Crystal & Symmetry & System & Theory & Result \\
\hline
face-centered cubic palladium(111)/β-TeO$_3$(0001) stack & - & - & r2SCAN+rVV10 & shortest distance across the interface 1.97 Å; interface dipole Δ -2.79 eV \\
orthorhombic NiAu$_5$ & Cmmm & - & r²SCAN & density of electronic states at ε$_F$ 0.43 per eV per atom \\
rhombohedral FeIn(BO$_3$)$_2$ & R$\bar{3}$ & (10$\bar{1}$4) surface plane, O termination above O and FeInB$_2$O$_2$, from the bulk band edges & r2SCAN+U & surface ionization potential (IP) 7.60 eV \\
orthorhombic WPd$_6$Pt & Amm2 & - & r²SCAN & W 5d PDOS at E$_F$ (states/eV/W atom) 1.50; Pd 4d PDOS at E$_F$ (states/eV/Pd atom) 0.44; Pt 5d PDOS at E$_F$ (states/eV/Pt atom) 0.39 \\
orthorhombic TiNb$_4$Sn & Cmmm & - & r²SCAN & magnitude of the spin contribution to the titanium magnetic moment in the presence of SOC 0.62 μ_B \\
triclinic InSnVF$_6$ & P1 & - & r2SCAN+U+rVV10 & C$_{11}$ 25.5 GPa; C$_{12}$ 11.3 GPa; C$_{13}$ 15.1 GPa; C$_{22}$ 74.3 GPa; C$_{23}$ 27.2 GPa; C$_{33}$ 58.3 GPa \\
monoclinic Fe$_6$O$_7$F$_5$ & C2 & for T = 600 K & r2SCAN+U & a-axis lattice thermal conductivity 2.9 W m⁻¹ K⁻¹; lattice thermal conductivity κ$_l$ in the b direction 3.9 W m⁻¹ K⁻¹; c-axis phonon thermal conductivity k$_{ph}$ 2.3 W m⁻¹ K⁻¹ \\
monoclinic NaTl$_2$GaBr$_4$ & P2/m & - & r2SCAN+rVV10 & Ga quadrupolar coupling constant C$_Q$ (absolute value) 1.75 MHz; max. NQR freq. (Ga) 0.947 MHz \\
monoclinic La$_3$Pd$_2$Sn$_4$ & C2/m & - & r²SCAN & CIELAB lightness L* 72; a* coordinate in CIELAB color space 1; b* coordinate in CIELAB colour space 1; CIELAB chroma C* 2 \\
orthorhombic MnFe$_3$Ni$_8$ & Fmmm & [001], [010] shear strain component = +3% & PBEsol+DMFT & maximum dynamically screened moment of a d shell in the paramagnetic state 3.153 μ_B; highest instantaneous on-site magnetic moment of the d electrons 3.408 μ_B \\
Sr2Ag3In & Cm & - & revTPSS & D$_{calc}$ 6.58 g/cm³; electronic DOS g(E$_F$) 0.64 per eV per atom \\
AgRuO4 & I41/a & - & HSE & clamped-ion dielectric permittivity ε(∞) 7.33; real part of the refractive index 2.71; birefringence 0.157; below-bandgap Fresnel reflectance 0.212; electronic polarisability 12.6 Å³ per formula unit \\